Formula & Space group & Theory & Result \\
\hline
CsCl-type MgPd & No. 221 & PET-MAD-S 1.6 (machine-learned potential) & conventional cell volume (Z = 1) 31.38 Å³ \\
Ba4ZrSnO8 & No. 12 & rigid-ion Morse (force field) & conventional cell volume (28 atoms) 467.9 Å³ \\
Cu3MgGaSnO6 & C2 & DFT (r2SCAN) & conventional cell volume 282.7 Å³; number of atoms in the cell 24; volume per atom 11.78 Å³ \\
AcAl2Sn2 & No. 139 & DFT (r2SCAN) & conventional cell volume (10 atoms) 267.0 Å³ \\
Sc4NiPt3Cu4Sn4 & No. 215 & DFT (r2SCAN) & conventional cell volume 266.6 Å³; number of formula units Z 1 \\
HfZr7C4N & No. 160 & HISS & conventional cell volume (hexagonal axes) 604.4 Å³; number of atoms in the cell 39 \\
Te2MoO9 & No. 164 & DFT-PBEsol & conventional cell volume 162.3 Å³; number of formula units Z 1 \\
Mg3PdGa2Al3 & No. 189 & DFT (r2SCAN) & conventional cell volume 159.6 Å³; number of formula units Z 1 \\
HfRhPtIn & No. 119 & MACE-MPA-0 (machine-learned potential) & conventional cell volume (8 atoms) 138.7 Å³ \\
In3BAs3Sb & No. 6 & DFT (r2SCAN) & conventional cell volume (Z = 1) 208.2 Å³ \\
HfB & No. 63 & r2SCAN+rVV10 & conventional cell volume (Z = 4) 102.6 Å³ \\
InBNAs & P-6m2 & r2SCAN+D3(BJ) & conventional cell volume 73.19 Å³; number of atoms in the cell 4; volume per atom 18.30 Å³ \\